Compound	Symmetry	Functional	N(EF) [per eV per atom]
tetragonal PdPt₅As (palladium platinum arsenide)	#123	DFT (r2SCAN)	0.76
hexagonal Co₅Si₃ (cobalt silicide)	#193	DFT (r2SCAN)	0.59
trigonal PtAs (platinum arsenide)	#164	DFT (r2SCAN)	0.36
monoclinic CrRh₃Ir₆ intermetallic	#11	DFT (r2SCAN)	0.90